Simulation summary

phonons alone in PBEsol, at 300 K, with spin-orbit coupling gives MgHfH4 in #166 an intrinsic (phonon-limited) resistivity ρe-ph at T = 300 K with spin-orbit coupling (SOC) of 16.58 μΩ cm and an electronic mean free path ℓ at T = 300 K with spin–orbit interaction of 16.0 nm.